formula & symmetry & method & result & experiment \\
\hline
SrPt$_{2}$SnSi & P4/nmm, no. 129 & r²SCAN & convex hull distance ΔE$_{hull}$ 4 meV atom⁻¹; E$_{coh}$ 5.15 eV atom⁻¹; D(E$_{F}$) 0.42 per eV per atom; unenhanced Sommerfeld coefficient γ 5.00 mJ/(mol K²); ρ 10.14 g/cm³; spin-orbit-corrected formation energy per atom -0.903 eV atom⁻¹ & - \\
La$_{2}$CoAl$_{8}$ & P4/mmm, no. 123 & r²SCAN & convex hull distance ΔE$_{hull}$ 150 meV atom⁻¹; E$_{coh}$ 4.08 eV atom⁻¹; D(E$_{F}$) 0.32 per eV per atom; unenhanced Sommerfeld coefficient γ 8.1 mJ/(mol K²); ρ 4.24 g/cm³ & - \\
Ti3Co4Ge4 & Immm & r²SCAN & convex hull distance ΔE$_{hull}$ 53 meV atom⁻¹; E$_{coh}$ 4.85 eV atom⁻¹; D(E$_{F}$) 0.43 per eV per atom; unenhanced Sommerfeld coefficient γ 11.1 mJ/(mol K²); ρ 7.39 g/cm³ & - \\
Y3In5 & Cmcm & r²SCAN & convex hull distance ΔE$_{hull}$ 0.0 meV atom⁻¹; E$_{coh}$ 3.66 eV atom⁻¹; D(E$_{F}$) 0.48 per eV per atom; unenhanced Sommerfeld coefficient γ 9.12 mJ/(mol K²); ρ 6.77 g/cm³ & - \\
Ni$_{8}$Zn$_{2}$In & C2/m, no. 12 & r²SCAN & convex hull distance ΔE$_{hull}$ 60 meV atom⁻¹; E$_{coh}$ 3.94 eV atom⁻¹; D(E$_{F}$) 0.76 per eV per atom; unenhanced Sommerfeld coefficient γ 19.7 mJ/(mol K²); ρ 9.26 g/cm³ & - \\
Mg$_{2}$Zn$_{3}$Sn & P6$_{3}$/mmc, no. 194 & r²SCAN & convex hull distance ΔE$_{hull}$ 82 meV atom⁻¹; E$_{coh}$ 1.92 eV atom⁻¹; D(E$_{F}$) 0.30 per eV per atom; unenhanced Sommerfeld coefficient γ 4.20 mJ/(mol K²); ρ 5.21 g/cm³; spin-orbit-corrected formation energy per atom -0.074 eV atom⁻¹ & - \\
Ti$_{2}$Ge & I4/mcm, no. 140 & r²SCAN & convex hull distance ΔE$_{hull}$ 60 meV atom⁻¹; E$_{coh}$ 5.03 eV atom⁻¹; D(E$_{F}$) 0.43 per eV per atom; unenhanced Sommerfeld coefficient γ 3.06 mJ/(mol K²); ρ 5.77 g/cm³ & - \\
Cu2 La1 Sc1 Sn2 & P$\bar{3}$m1 & r²SCAN & convex hull distance ΔE$_{hull}$ 5 meV atom⁻¹; E$_{coh}$ 4.34 eV atom⁻¹; D(E$_{F}$) 0.35 per eV per atom; unenhanced Sommerfeld coefficient γ 4.92 mJ/(mol K²); ρ 6.94 g/cm³; spin-orbit-corrected formation energy per atom -0.634 eV atom⁻¹ & - \\
Rb$_{2}$CuMgF$_{6}$ & P4/mmm, no. 123 & r²SCAN & convex hull distance ΔE$_{hull}$ 25 meV atom⁻¹; E$_{coh}$ 4.17 eV atom⁻¹; D(E$_{F}$) 0.12 per eV per atom; unenhanced Sommerfeld coefficient γ 2.8 mJ/(mol K²); ρ 4.59 g/cm³ & - \\
Nb$_{3}$Ru & Fm$\bar{3}$m, no. 225 & r²SCAN & convex hull distance ΔE$_{hull}$ 14 meV atom⁻¹; E$_{coh}$ 6.63 eV atom⁻¹; D(E$_{F}$) 0.57 per eV per atom; unenhanced Sommerfeld coefficient γ 5.36 mJ/(mol K²); ρ 9.48 g/cm³ & - \\
Y6SiSe3S2 & C2/m & r²SCAN & convex hull distance ΔE$_{hull}$ 0.0 meV atom⁻¹; E$_{coh}$ 5.56 eV atom⁻¹; D(E$_{F}$) 0.35 per eV per atom; unenhanced Sommerfeld coefficient γ 10.0 mJ/(mol K²); ρ 5.12 g/cm³ & - \\
LaAu$_{2}$Ga$_{2}$ & I4/mmm, no. 139 & r²SCAN & convex hull distance ΔE$_{hull}$ 34 meV atom⁻¹; E$_{coh}$ 4.02 eV atom⁻¹; D(E$_{F}$) 0.48 per eV per atom; unenhanced Sommerfeld coefficient γ 5.70 mJ/(mol K²); ρ 10.69 g/cm³; spin-orbit-corrected formation energy per atom -0.743 eV atom⁻¹ & - \\
Ag2Au3Ge & P21/m & r²SCAN & convex hull distance ΔE$_{hull}$ 78 meV atom⁻¹; E$_{coh}$ 3.30 eV atom⁻¹; D(E$_{F}$) 0.24 per eV per atom; unenhanced Sommerfeld coefficient γ 3.36 mJ/(mol K²); ρ 13.8 g/cm³; spin-orbit-corrected formation energy per atom 0.023 eV atom⁻¹ & - \\
Au6Ga & R-3 & r²SCAN & convex hull distance ΔE$_{hull}$ 56 meV atom⁻¹; E$_{coh}$ 3.35 eV atom⁻¹; D(E$_{F}$) 0.29 per eV per atom; unenhanced Sommerfeld coefficient γ 4.83 mJ/(mol K²); ρ 17.02 g/cm³; spin-orbit-corrected formation energy per atom -0.011 eV atom⁻¹ & - \\
Fe$_{3}$RhAs$_{4}$ & Pm, no. 6 & r²SCAN & convex hull distance ΔE$_{hull}$ 87 meV atom⁻¹; E$_{coh}$ 4.05 eV atom⁻¹; D(E$_{F}$) 0.37 per eV per atom; unenhanced Sommerfeld coefficient γ 6.96 mJ/(mol K²); ρ 8.06 g/cm³ & - \\
Sc$_{5}$SbTe$_{5}$ & C2/m, no. 12 & r²SCAN+rVV10 & convex hull distance ΔE$_{hull}$ 25 meV atom⁻¹; E$_{coh}$ 4.68 eV atom⁻¹; D(E$_{F}$) 0.41 per eV per atom; unenhanced Sommerfeld coefficient γ 10.6 mJ/(mol K²); ρ 5.50 g/cm³; spin-orbit-corrected formation energy per atom -1.361 eV atom⁻¹ & - \\
AgTeF6 & P-31c & r²SCAN & convex hull distance ΔE$_{hull}$ 102 meV atom⁻¹; E$_{coh}$ 3.16 eV atom⁻¹; D(E$_{F}$) 0.24 per eV per atom; unenhanced Sommerfeld coefficient γ 4.56 mJ/(mol K²); ρ 4.02 g/cm³; spin-orbit-corrected formation energy per atom -1.847 eV atom⁻¹ & - \\
La$_{2}$Zn$_{4}$Ga$_{3}$Ge & P$\bar{4}$m2, no. 115 & r²SCAN & convex hull distance ΔE$_{hull}$ 29 meV atom⁻¹; E$_{coh}$ 3.17 eV atom⁻¹; D(E$_{F}$) 0.31 per eV per atom; unenhanced Sommerfeld coefficient γ 7.2 mJ/(mol K²); ρ 6.97 g/cm³ & - \\
EuGdH$_{4}$ & P4/mmm, no. 123 & r²SCAN & convex hull distance ΔE$_{hull}$ 18 meV atom⁻¹; E$_{coh}$ 3.28 eV atom⁻¹; D(E$_{F}$) 0.36 per eV per atom; unenhanced Sommerfeld coefficient γ 5.10 mJ/(mol K²); ρ 6.48 g/cm³ & - \\
MnScSn$_{2}$Te$_{5}$ & Cmc2$_{1}$, no. 36 & r²SCAN+rVV10 & convex hull distance ΔE$_{hull}$ 73 meV atom⁻¹; E$_{coh}$ 3.60 eV atom⁻¹; D(E$_{F}$) 0.30 per eV per atom; unenhanced Sommerfeld coefficient γ 6.30 mJ/(mol K²); ρ 5.76 g/cm³; spin-orbit-corrected formation energy per atom -0.583 eV atom⁻¹ & - \\
Au$_{4}$Sb & I4/m, no. 87 & r²SCAN & convex hull distance ΔE$_{hull}$ 107 meV atom⁻¹; E$_{coh}$ 3.16 eV atom⁻¹; D(E$_{F}$) 0.26 per eV per atom; unenhanced Sommerfeld coefficient γ 3.10 mJ/(mol K²); ρ 15.88 g/cm³; spin-orbit-corrected formation energy per atom 0.101 eV atom⁻¹ & - \\
Ir$_{2}$AuZn$_{4}$ & Cmmm, no. 65 & r²SCAN & convex hull distance ΔE$_{hull}$ 0.0 meV atom⁻¹; E$_{coh}$ 3.64 eV atom⁻¹; D(E$_{F}$) 0.26 per eV per atom; unenhanced Sommerfeld coefficient γ 4.20 mJ/(mol K²); ρ 13.04 g/cm³; spin-orbit-corrected formation energy per atom -0.267 eV atom⁻¹ & - \\
Hf3ZrO & Cm & r²SCAN & convex hull distance ΔE$_{hull}$ 59 meV atom⁻¹; E$_{coh}$ 6.67 eV atom⁻¹; D(E$_{F}$) 0.53 per eV per atom; unenhanced Sommerfeld coefficient γ 6.25 mJ/(mol K²); ρ 11.49 g/cm³; spin-orbit-corrected formation energy per atom -1.140 eV atom⁻¹ & - \\
VRh$_{2}$Pt & P4/mmm, no. 123 & r²SCAN & convex hull distance ΔE$_{hull}$ 0.0 meV atom⁻¹; E$_{coh}$ 5.78 eV atom⁻¹; D(E$_{F}$) 0.82 per eV per atom; unenhanced Sommerfeld coefficient γ 7.72 mJ/(mol K²); ρ 13.54 g/cm³; spin-orbit-corrected formation energy per atom -0.471 eV atom⁻¹ & - \\
Sr$_{8}$P$_{5}$Se & I$\bar{4}$, no. 82 & r²SCAN+rVV10 & convex hull distance ΔE$_{hull}$ 9 meV atom⁻¹; E$_{coh}$ 4.00 eV atom⁻¹; D(E$_{F}$) 0.59 per eV per atom; unenhanced Sommerfeld coefficient γ 19.6 mJ/(mol K²); ρ 3.94 g/cm³ & - \\
Ru3AlGe2 & Cmmm & r²SCAN & convex hull distance ΔE$_{hull}$ 9 meV atom⁻¹; E$_{coh}$ 5.47 eV atom⁻¹; D(E$_{F}$) 0.26 per eV per atom; unenhanced Sommerfeld coefficient γ 3.72 mJ/(mol K²); ρ 9.81 g/cm³ & - \\
HfTaMn$_{4}$ & P$\bar{3}$m1, no. 164 & r²SCAN & convex hull distance ΔE$_{hull}$ 7 meV atom⁻¹; E$_{coh}$ 4.67 eV atom⁻¹; D(E$_{F}$) 0.63 per eV per atom; unenhanced Sommerfeld coefficient γ 8.94 mJ/(mol K²); ρ 10.69 g/cm³; spin-orbit-corrected formation energy per atom -0.137 eV atom⁻¹ & - \\
anti-cotunnite Mg$_{2}$Sn & - & r²SCAN & convex hull distance ΔE$_{hull}$ 76 meV atom⁻¹; E$_{coh}$ 2.41 eV atom⁻¹; D(E$_{F}$) 0.21 per eV per atom; unenhanced Sommerfeld coefficient γ 1.47 mJ/(mol K²); ρ 3.90 g/cm³; spin-orbit-corrected formation energy per atom -0.186 eV atom⁻¹ & Mg2Sn (Fm-3m): density 3.53 g/cm³ (298 K); Mg2Sn (antifluorite, Fm-3m): formation enthalpy -76.57 kJ/mol (300 K) \\
GaHf$_{5}$S$_{8}$ & C2/m, no. 12 & r²SCAN & convex hull distance ΔE$_{hull}$ 121 meV atom⁻¹; E$_{coh}$ 5.70 eV atom⁻¹; D(E$_{F}$) 0.52 per eV per atom; unenhanced Sommerfeld coefficient γ 17.4 mJ/(mol K²); ρ 6.80 g/cm³; spin-orbit-corrected formation energy per atom -1.530 eV atom⁻¹ & - \\
Cr$_{2}$Pt$_{9}$Ag & P4/mmm, no. 123 & r²SCAN & convex hull distance ΔE$_{hull}$ 17 meV atom⁻¹; E$_{coh}$ 5.31 eV atom⁻¹; D(E$_{F}$) 1.14 per eV per atom; unenhanced Sommerfeld coefficient γ 32.2 mJ/(mol K²); ρ 18.01 g/cm³; spin-orbit-corrected formation energy per atom -0.212 eV atom⁻¹ & - \\
Ti$_{3}$V$_{2}$Ga$_{3}$ & Immm, no. 71 & r²SCAN & convex hull distance ΔE$_{hull}$ 62 meV atom⁻¹; E$_{coh}$ 4.38 eV atom⁻¹; D(E$_{F}$) 0.51 per eV per atom; unenhanced Sommerfeld coefficient γ 9.60 mJ/(mol K²); ρ 6.20 g/cm³ & - \\
Ba2NiRhIn6 & R-3m & r²SCAN & convex hull distance ΔE$_{hull}$ 70 meV atom⁻¹; E$_{coh}$ 3.33 eV atom⁻¹; D(E$_{F}$) 0.24 per eV per atom; unenhanced Sommerfeld coefficient γ 5.6 mJ/(mol K²); ρ 6.98 g/cm³ & - \\